Calculated properties

| formula | space group | system | method | remark | result |
|---|---|---|---|---|---|
| CrSb2S4Br | C2/m | temperature: 300 | Boltzmann equation in PET-OMat, on a structure that the potential relaxed and DFT didn't | without scattering by spins | lattice thermal conductivity along b at 300 K by the Boltzmann equation in a learned potential 2.95 W/(m K); lattice thermal conductivity along c at 300 K by the Boltzmann equation in a learned potential 0.49 W/(m K) |
| MnTaO4 | P-1 | temperature: 300, grain: 20 | Boltzmann equation in PET-OMat, on a structure that the potential relaxed and DFT didn't | without scattering by spins | lattice thermal conductivity along b at 300 K by the Boltzmann equation in a learned potential 8.80 W/(m K); lattice thermal conductivity along c at 300 K by the Boltzmann equation in a learned potential 5.31 W/(m K); mean lattice thermal conductivity in grains of 20 nm at 300 K by the Boltzmann equation in a learned potential 3.16 W/(m K) |
| Bi3Ni2TaO9 | P3c1 | temperature: 300 | Boltzmann equation in PET-OMat, on a structure that the potential relaxed and DFT didn't | without scattering by spins | lattice thermal conductivity along b at 300 K by the Boltzmann equation in a learned potential 1.54 W/(m K); lattice thermal conductivity along c at 300 K by the Boltzmann equation in a learned potential 2.00 W/(m K) |
| CuNiMnO4 | Imma | temperature: 300 | Boltzmann equation in PET-OMat, on a structure that the potential relaxed and DFT didn't | without scattering by spins | lattice thermal conductivity along b at 300 K by the Boltzmann equation in a learned potential 7.56 W/(m K); lattice thermal conductivity along c at 300 K by the Boltzmann equation in a learned potential 6.55 W/(m K) |